Calculated properties

We ran r²SCAN on ceria (CeO2) and found that its unit cell volume (Z = 4) is 160.5 Å³.
When AlBiO4 (space group P3221) is calculated with SevenNet-l3i5+D3(BJ) (machine-learned potential), the unit cell volume (Z = 3) is 263.3 Å³.
We ran r²SCAN on CsRbNa2BrCl3 (space group Cm) and found that its cell volume (16 atoms) is 515.5 Å³.
When InP (space group P-6m2) is calculated with r²SCAN, the volume of the unit cell (2 atoms) is 43.15 Å³ and the volume per atom is 21.58 Å³.
When SnSi8C (space group R3m, No. 160) is calculated with GFN1-xTB (tight binding), the cell volume V (hexagonal axes) is 615.4 Å³ and the number of formula units Z is 3.
We ran GGA-PBE on zinc-blende BP and found that its unit cell volume (Z = 4) is 94.10 Å³.
When Sc2TeI4 (space group Im-3m, No. 229) is calculated with r2SCAN+rVV10, the conventional cell volume is 1598 Å³ and the number of atoms in the cell is 42.
We ran r2SCAN+U on Li2Mn2OF6 (space group P-1, No. 2) and found that its cell volume V (Z = 2) is 235.2 Å³ and its volume per atom is 10.69 Å³.